First-principles data

IrMn3 (Pmmn, No. 59) by r2SCAN => net magnetic moment per f.u. 3.91 μB
BaGd2Se3 (C2/m, No. 12) by HSE06 => net magnetic moment per f.u. 0.00 μB
BCoFe (Fmmm, No. 69) by PBE => net magnetic moment per f.u. 3.02 μB
BaO8Ru2 (C2/m, No. 12) by r2SCAN (remark: the magnetic order is undecided) => net magnetic moment per f.u. 2.00 μB